According to r2SCAN+rVV10, a-Se40Te23S20Ge17 (remark: a learned potential made the glass) has a density of 4.217 g/cm³, a Young's modulus of 15.2 GPa, a mean coordination of 2.38, a mean bond length of 2.414 Å and a formation energy of -0.0769 eV/atom.

According to r2SCAN+rVV10, amorphous Si83Ge17 oxide (remark: a learned potential made the glass) has a density of 2.572 g/cm³, a Young's modulus of 66.213 GPa, a mean coordination of the cations of 4.015, a mean bond length of 1.643 Å and a formation energy of -2.748 eV/atom.

According to r2SCAN+rVV10, CuBe2GaTe4 (I-42m, tetragonal) has a density of 5.56 g/cm³, an energy above competing phases of 17 meV/atom and a cohesive energy of 3.48 eV/atom.

According to r2SCAN+rVV10, a-Te78Ge22 (remark: a learned potential made the glass) has a density of 5.43 g/cm³.

At the r2SCAN level, MgSn (Pm-3m, cubic) shows a density of 4.986 g/cm³, a mean distance to the nearest neighbour of 3.139 Å, a lattice constant a of 3.625 Å and a mean distance from the Mg site to its 8 nearest neighbours of 3.139 Å.

At the r2SCAN level, gallium(III) telluride (Cc, monoclinic) shows a density of 5.37 g/cm³, an energy above competing phases of -2 meV/atom and a cohesive energy of 2.89 eV/atom. As measured, Ga2Te3 (F-43m) has a cohesive energy of 3.04 eV per atom (heats of formation). As measured, Ga2Te3 (zinc blende, F-43m) has a density of 5.57 g/cm³.

According to r2SCAN, Ba3MoS6 (P21/c, monoclinic) has a density of 3.98 g/cm³, an energy above competing phases of 80 meV/atom and a cohesive energy of 4.63 eV/atom.

At the r2SCAN level, CaNiGa2 (Cmcm, orthorhombic) shows a density of 5.50 g/cm³, an energy above competing phases of 5 meV/atom, a cohesive energy of 3.63 eV/atom and a states at Fermi level of 0.45 per eV per atom.

At the r2SCAN+U level, BaFe4Sb2O12 (I4/m, tetragonal) (remark: elastically unstable) shows a density of 5.55 g/cm³.

According to r2SCAN, CaThNb2O8 (C2, monoclinic) has a density of 6.22 g/cm³, an energy above competing phases of 1 meV/atom and a cohesive energy of 7.03 eV/atom. As measured, CaThNb2O8 (monoclinic, C2/c) has a density of 6.18 g/cm³ (powder).

According to r2SCAN, CaCu2Ga2 (I4/mmm, tetragonal) has a density of 5.84 g/cm³, an energy above competing phases of 61 meV/atom, a cohesive energy of 3.41 eV/atom and a states at Fermi level of 0.41 per eV per atom.

At the r2SCAN+rVV10 level, BaCaMnSe3 (Cmcm, orthorhombic) (remark: elastically unstable) shows a density of 4.72 g/cm³.

According to r2SCAN+rVV10, amorphous Ta53Nb47 oxide (remark: a learned potential made the glass) has a density of 5.555 g/cm³, a Young's modulus of 68.892 GPa, a mean coordination of the cations of 5.542, a mean bond length of 1.952 Å and a formation energy of -2.920 eV/atom.

At the r2SCAN level, Sc4Zr5C8 (P-3m1) shows a density of 5.07 g/cm³, an energy above competing phases of 47 meV/atom, a cohesive energy of 7.01 eV/atom and a states at Fermi level of 0.27 per eV per atom.

At the r2SCAN+rVV10 level, MgAlAsTe (P3m1, trigonal) shows a density of 4.29 g/cm³, an energy above competing phases of 189 meV/atom and a cohesive energy of 3.41 eV/atom.

According to r2SCAN, HfPdGe (Pnma, orthorhombic) has a density of 11.81 g/cm³, an energy above competing phases of -127 meV/atom, a cohesive energy of 5.64 eV/atom and a states at Fermi level of 0.05 per eV per atom.

According to r2SCAN+rVV10, K5AuAs2 (P63/mmc, hexagonal) (remark: elastically unstable) has a density of 3.36 g/cm³.

At the r2SCAN+D3(BJ) level, TeCl (C2/m, monoclinic) shows a density of 4.569 g/cm³, a mean distance to the nearest neighbour of 2.621 Å, a lattice constant a of 13.68 Å, a lattice constant b of 4.059 Å, a lattice constant c of 10.68 Å and a β of the conventional cell of 126.9 °.

According to r2SCAN, SrGa2As2 (P2/m, monoclinic) has a density of 5.13 g/cm³, an energy above competing phases of -21 meV/atom and a cohesive energy of 3.43 eV/atom. Measurements on it find a density of 5.175 g/cm³ (monoclinic, 200 K, X-ray density).

According to r2SCAN, InHf4N3 (P63/mmc, hexagonal) has a density of 12.81 g/cm³, an energy above competing phases of 6 meV/atom, a cohesive energy of 6.86 eV/atom and a states at Fermi level of 0.22 per eV per atom.

At the r2SCAN+rVV10 level, a-In0.58Zn0.42O1.29 (remark: a learned potential made the glass) shows a density of 6.539 g/cm³, a Young's modulus of 108.299 GPa, a mean coordination of the cations of 5.074, a mean bond length of 2.105 Å and a formation energy of -1.690 eV/atom.

At the r2SCAN level, Zr2Nb2Zn (P4/mmm, tetragonal) shows a density of 7.49 g/cm³, an energy above competing phases of 17 meV/atom, a cohesive energy of 5.24 eV/atom and a states at Fermi level of 0.89 per eV per atom.

According to r2SCAN+rVV10, PbTiO4 (P4/n, tetragonal) has a density of 5.88 g/cm³, an energy above competing phases of 156 meV/atom and a cohesive energy of 5.28 eV/atom.

According to PBEsol, LiMgTi4V2N8 (C222, orthorhombic) has a density of 5.10 g/cm³, an energy above competing phases of 49 meV/atom and a states at Fermi level of 0.32 per eV per atom.